Simulation summary

AlB2N3 (space group I-4m2), biaxial ε∥ = -1%, (100) plane by PET-OMat-S (machine-learned potential) -> directionally averaged lattice thermal conductivity κL at 300 K 181.8 W/mK, in-plane (⊥ c) lattice thermal conductivity at 300 K 210.7 W/mK, directionally averaged lattice thermal conductivity at 300 K without isotope scattering 194.9 W/mK
AgAl3 (space group Pm-3m), on the lattice of CuAl3 by DFT (PBEsol) (remark: doubtful) -> avg. Fermi velocity vF 12.86 10⁵ m/s
AgCo3CrSe5 (space group R3m) by r2SCAN meta-GGA -> density 5.72 g/cc, crystal binding energy relative to isolated atoms 3.71 eV atom⁻¹, DOS at EF 0.069 per eV per atom
ThHg6 (space group P4/mmm) by r2SCAN, from the optical spectrum -> free-carrier plasma energy 5.06 eV
zinc(II) oxide (ZnO) (space group F-43m), -1.2% uniaxial deformation along [110] by r2SCAN meta-GGA -> harmonic mean of the directional hole effective masses 0.511 m_0, strain energy 0.590 meV per atom, uniaxial normal stress (compression negative) -1.444 GPa [expt.: unstrained ZnO (P63mc): hole mass = 0.59 m_e (overall value)]
Ca3In (space group Fm-3m) by r2SCAN, from the optical spectrum -> free-carrier plasma energy 3.32 eV
BaMgGa (space group P-62m) by r2SCAN meta-GGA -> largest atomic magnetic moment 0.32 μ_B, saturation magnetization 0.00 T, Fermi-level spin polarization magnitude 0.0 %, energy by which FM order is favored over the best competing order -61 meV per magnetic atom
cubic perovskite caesium magnesium fluoride by DD-r2SCANH with spin-orbit coupling -> theoretical band gap 11.80 eV